Simulation summary

| Compound | Space group | Functional | Result |
|---|---|---|---|
| NaAuPb | Imm2, orthorhombic | r²SCAN | unit cell volume 307.0 Å³; number of atoms in the cell 12 |
| Co2NiPd11Sb2 | I4/mmm, tetragonal | PBEsol | unit-cell volume (Z = 2) 465.9 Å³ |
| Cs2Ge2Cl3Br3 | P-4m2, tetragonal | PW91 | unit cell volume 335.6 Å³; number of atoms in the cell 10 |
| TiFeBe4 | P-6m2, hexagonal | r²SCAN | cell volume (Z = 1) 61.68 Å³ |
| TiW | P21/m | TM | unit cell volume 64.12 Å³; number of formula units Z 2 |
| CaPd3Si2 | C2/m, monoclinic | r²SCAN | cell volume V (36 atoms) 604.4 Å³; volume per atom 16.79 Å³ |
| PtCrO4 | I41md, tetragonal | r²SCAN | unit cell volume (Z = 4) 244.3 Å³ |
| TlGaSSe | P63mc | BEEF-vdW | volume of the conventional unit cell 231.2 Å³; number of atoms in the cell 8 |
| TiZnSn6 | P3, trigonal | r²SCAN | unit-cell volume 2380 Å³; number of atoms in the cell 80 |
| fcc Ag | - | r²SCAN | cell volume 69.21 Å³; number of atoms in the cell 4 |
| LiTb2CuO2Se2 | P-4m2, tetragonal | r²SCAN | unit cell volume (8 atoms) 132.7 Å³; volume per atom 16.59 Å³ |
| NbWTi4Si2C8 | Pm, monoclinic | r²SCAN | unit cell volume 199.6 Å³; number of atoms in the cell 16; volume per atom 12.47 Å³ |
| CuSnO2 | P4mm | rev-vdW-DF2 | cell volume 64.02 Å³; number of formula units Z 1 |
| Ba6CeO8 | Fm-3m, cubic | HSE06 | volume of the conventional unit cell (Z = 4) 1291 Å³ |
| BaSrZnWO6 | F-43m, cubic | LDA+U | volume of the conventional unit cell (Z = 4) 498.0 Å³; volume per atom 12.45 Å³ |
| ScNi2P2 | P-3m1, trigonal | PBEsol | volume of the unit cell (Z = 1) 70.10 Å³ |
| PbSi4C5 | I-4, tetragonal | r²SCAN | volume of the conventional unit cell (Z = 2) 231.1 Å³ |
| thenardite-type Ag2SO4 | - | r²SCAN+rVV10 | cell volume (56 atoms) 749.3 Å³ |
| Li2O2 | C2/m, monoclinic | r²SCAN | unit cell volume (Z = 2) 70.24 Å³ |
| polar orthorhombic HfO2 | Pca21, orthorhombic | PET-OMat-S (machine-learned potential) | cell volume 135.0 Å³; number of formula units Z 4; volume per atom 11.25 Å³ |
| Mg3ZnS4 | P-43m, cubic | r²SCAN | unit-cell volume (8 atoms) 174.4 Å³ |
| Ba3Sr3O2Se4 | C2, monoclinic | PBEsol | conventional cell volume 660.2 Å³; number of formula units Z 2 |
| La2Co3Ge | R-3m, rhombohedral | PET-OMat-S (machine-learned potential) | unit-cell volume (hexagonal axes) 308.5 Å³; number of formula units Z 3 |
| Eu5Ni2B6 | R-3m, rhombohedral | PBE+U | unit cell volume (hexagonal axes, 39 atoms) 676.3 Å³ |